{"compound": "bcc V(100)/trigonal BiPO₄(101̄0) interface", "method": "r2SCAN+rVV10", "shortest distance across [Å]": 1.95}
{"compound": "hexagonal CaTa₄O₁₁(112̄0)/monoclinic V₂Se₉(110) interface", "method": "r2SCAN+rVV10", "shortest distance across [Å]": 1.89}
{"compound": "rhombohedral As(0001)/corundum-type Mg₄Nb₂O₉(0001) interface", "method": "r2SCAN+rVV10", "shortest distance across [Å]": 2.82, "interface dipole [eV]": 0.49}
{"compound": "TiSi₂(001) (Fddd)/tetragonal BaMoO₄(001) interface", "method": "r2SCAN+rVV10", "shortest distance across [Å]": 1.74, "interface dipole [eV]": 0.66}
{"compound": "rhombohedral Bi(011̄2)/tetragonal ZnF₂(100) interface", "method": "r2SCAN+rVV10", "shortest distance across [Å]": 2.99, "interface dipole [eV]": -0.68}
{"compound": "P4/mmm TiAl(101) on P21/c La2Si2O7(100)", "method": "r2SCAN+rVV10", "shortest distance across [Å]": 1.94, "interface dipole [eV]": 2.60}
{"compound": "monoclinic TaAs₂(101̄)/zircon-type HfSiO₄(101) interface", "method": "r2SCAN+rVV10", "shortest distance across [Å]": 2.73, "interface dipole [eV]": 0.31}
{"compound": "Pm-3m MgAg(110) on P63/mmc Na3P(10-11)", "method": "r2SCAN+rVV10", "shortest distance across [Å]": 2.67, "interface dipole [eV]": 2.31}
{"compound": "cubic LuPd(111)/hexagonal AlN(112̄0) interface, fit 2", "method": "r2SCAN+rVV10", "shortest distance across [Å]": 2.11, "interface dipole [eV]": -0.0991}
{"compound": "hexagonal NiSb(101̄0)/hexagonal YCuO₂(101̄0) interface, fit 2", "method": "r2SCAN+rVV10", "shortest distance across [Å]": 2.61, "interface dipole [eV]": 0.414}
{"compound": "rhombohedral Al₂O₃(011̄2)/SiO₂(001) (I4̄2d) interface", "method": "r2SCAN+rVV10", "shortest distance across [Å]": 1.68}
{"compound": "cubic HfN(100)/cubic BeSe(100) interface", "method": "r2SCAN+rVV10", "shortest distance across [Å]": 1.64, "interface dipole [eV]": -1.60}